Crystal & Space group & Functional & Remark & Slope of ln(magnetic moment) vs. ln(volume) & Bulk modulus under hydrostatic loading [GPa] \\
\hline
PrMgNi4H4 & Pmn2_1 & r²SCAN & 4f moments left out & 2.37 & 117 \\